Computed values

Calculations on O-site F in rhombohedral Sc₃GaO₆ (R3̄) (18f position, fractional coordinates 0.03, 0.21, 0.4, synthesis conditions most favouring the defect) with r²SCAN with HSE06 band edges yield a formation energy with Fermi level in mid gap of 0.16 eV.
With MACE-MPA-0+D3(BJ) (machine-learned potential), we obtain for fergusonite LuNbO₄ (+0.8% [100] uniaxial strain) a volume of 11.9 Å³ per atom.
With DFT-r2SCAN, we obtain for monoclinic NiPd₅As₄ (C2/m) a mean Bader charge (Ni) of 0.15 e, a mean Bader charge (Pd) of -0.08 e and a mean Bader charge (As) of 0.07 e.
Calculations on tetragonal La₂O₂Te (I4/mmm) (at a temperature of 600 K) with DFT-r2SCAN yield a frequency below which heat is carried (50%) of 65 cm-1 and a frequency below which heat is carried (90%) of 339 cm-1.